Computed values

We ran PBE on MgCu2-type BaRh2 and found that its unit cell volume (24 atoms) is 499.1 Å³.